Calculated properties

1. Ca2SiTe4 (P2/m): LDA (remark: doubtful: it includes the strain energy of another functional's geometry) ΔE relative to the Cmmm configuration 129.1 meV atom⁻¹